Calculations on alpha-AgF₂ [Pbca, no. 61] with r2SCAN yield an isochoric heat capacity (50 K) of 19.5 J/(mol K), an isochoric heat capacity (100 K) of 39.6 J/(mol K), an isochoric heat capacity (200 K) of 59.4 J/(mol K), an isochoric heat capacity (298 K) of 66.9 J/(mol K), an isochoric heat capacity (600 K) of 72.6 J/(mol K) and an isochoric heat capacity (1000 K) of 74.1 J/(mol K). Calculations on CrPS₄ [C2/m, no. 12] with r2SCAN+rVV10 yield an isochoric heat capacity (50 K) of 21.6 J/(mol K), an isochoric heat capacity (100 K) of 59.4 J/(mol K), an isochoric heat capacity (200 K) of 105.6 J/(mol K), an isochoric heat capacity (298 K) of 125.4 J/(mol K), an isochoric heat capacity (600 K) of 142.8 J/(mol K) and an isochoric heat capacity (1000 K) of 147.0 J/(mol K).